First-principles data

Formula; Space group; Theory; Lattice thermal conductivity along the a axis at 300 K from the Boltzmann transport equation with r2SCAN [W/(m·K)]; Lattice contribution to the thermal conductivity along b at 300 K (Boltzmann transport, r2SCAN meta-GGA) [W/(m·K)]; c-axis lattice thermal conductivity at 300 K from the Boltzmann transport equation with r2SCAN [W/(m·K)]; Mean free path above which phonons carry half of the heat at 300 K (Boltzmann transport, r²SCAN) [nm]; Directionally averaged lattice thermal conductivity κl at 300 K for a monoisotopic composition (Peierls–Boltzmann equation, r2SCAN) [W/(m·K)]; Fractional four-phonon contribution to the inverse lifetime of heat-carrying phonons at 300 K from Boltzmann transport theory at the r2SCAN level [%]
GaAl2P3; Cc; DFT (r2SCAN); 38.46; 35.41; 40.04; 369.4; 38.73; 4.7